{"formula": "Zr4NiPd", "sg": "I422", "xc": "EAM (force field)", "unit cell volume (12 atoms) [Å³]": 236.4}